Simulation summary

Compound  Symmetry  Functional  Remark  Magnetic moment [μB per formula unit]
KNa₂PS₄  #121  r2SCAN meta-GGA  -  0.00
Co2Pt3NiCu2  P-1  DFT (PBEsol)  another spin order may be lower  4.79
V₃Ir₅  #65  DFT (PBE)  -  0.00
RbGeH₃  #11  r2SCAN meta-GGA  -  0.00
CrHF₂  #15  r2SCAN+U  -  0.00
stannite Cu₂ZnSnSe₄  -  HSE06 hybrid DFT  -  0.00
La₂WO₅  #2  r2SCAN meta-GGA  -  0.00
Ta₅VMo₄  #123  r2SCAN meta-GGA  -  0.00
MoFe₃  #221  r2SCAN+SOC  doubtful; another spin order may be lower  3.85
K₃Mn₂OsH₉  #194  r2SCAN+rVV10  -  0.00
PtCo₂Ni₂Al₅  #160  DFT-LDA  doubtful  0.00
NaInBr₃  #148  optB86b-vdW  -  0.00